Q: What does r2SCAN+rVV10 give for glassy Zr-Hf-Ba-O (cation ratio Zr:Hf:Ba = 67:17:16) (remark: a learned potential made the glass)?
A: The dens. is 6.025 g/cm³, the modulus of elasticity is 116 GPa, the average cation coordination is 6.54, the average bond distance is 2.260 Å and the formation energy per atom (E_form) is -3.64 eV/atom.

Task: estimate the DFT (r2SCAN) result for LiCu2Si (space group Fm-3m).
Answer: crystallographic density D_x 5.81 g/cm³, energy relative to competing phases 10 meV atom⁻¹, cohesive energy 3.72 eV/atom and Fermi-level density of states 0.22 per eV per atom

Q: What does r2SCAN+rVV10 give for glassy germanium-arsenic-antimony-sulfur (16 at.% Ge, 6 at.% As, 10 at.% Sb and 68 at.% S) (remark: a learned potential made the glass)?
A: The mass density ρ_m is 2.98 g/cm³.

Task: estimate the r2SCAN+U+rVV10 result for triclinic MoOSeCl7 (space group P-1, No. 2).
Answer: crystallographic density D_x 2.94 g/cm³

Q: What does r2SCAN+rVV10 give for cubic Cs7CuPb8 (space group Pa-3, No. 205)?
A: The crystallographic density D_x is 5.90 g/cm³, the energy relative to competing phases is 64 meV atom⁻¹ and the cohesive energy is 2.45 eV/atom.

Q: What does r2SCAN+rVV10 give for rhombohedral YCd2AsSe2 (space group R3m, No. 160)?
A: The crystallographic density D_x is 5.60 g/cm³ and the cohesive energy is 3.66 eV/atom.

Task: estimate the r2SCAN+rVV10 result for Ag2SnSeS2 (space group Imm2).
Answer: crystallographic density D_x 5.26 g/cm³, energy relative to competing phases 36 meV atom⁻¹ and cohesive energy 3.40 eV/atom

Task: estimate the DFT (r2SCAN) result for tetragonal Sr2Pt4SnGe3 (space group P-4m2, No. 115).
Answer: crystallographic density D_x 10.5 g/cm³

Task: estimate the r2SCAN+rVV10 result for rhombohedral scandium sesquitelluride (Sc2Te3) (space group R-3c, No. 167) (spin-restricted).
Answer: crystallographic density D_x 5.22 g/cm³ and cohesive energy 4.59 eV/atom
Experiment gives Sc2Te3 (hexagonal) a density of 5.29 g/cm³ (298 K). Experiment gives Sc2Te3 (phase not stated) a cohesive energy of 4.38 eV per atom (heats of formation).

Task: estimate the DFT (r2SCAN) result for melt-quenched amorphous cobalt-boron (66 at.% Co and 34 at.% B) (remark: a learned potential made the glass).
Answer: mass density ρ_m 7.96 g/cm³

Task: estimate the DFT (r2SCAN) result for rhombohedral Ba2Fe3O7 (space group R3m, No. 160).
Answer: crystallographic density D_x 4.18 g/cm³, energy relative to competing phases 99 meV atom⁻¹ and cohesive energy 5.28 eV/atom

Q: What does DFT (r2SCAN) give for triclinic BaBS3 (space group P1, No. 1)?
A: The crystallographic density D_x is 3.15 g/cm³, the energy relative to competing phases is 43 meV atom⁻¹ and the cohesive energy is 4.70 eV/atom.